| formula | space group | theory | result |
|---|---|---|---|
| Y5C | R-3m, No. 166 | rVV10 | unit cell volume (hexagonal axes) 502.2 Å³; number of atoms in the cell 18; volume per atom 27.90 Å³ |
| FrNaF2 | P4/nmm, No. 129 | DFT (r2SCAN) | unit-cell volume (8 atoms) 163.8 Å³ |
| SrAg2GeTe4 | I222, No. 23 | r²SCAN+rVV10 | unit cell volume (16 atoms) 487.2 Å³ |
| Sc2InS | R3m | optB88-vdW | unit-cell volume (hexagonal axes) 254.4 Å³; number of formula units Z 3; volume per atom 21.20 Å³ |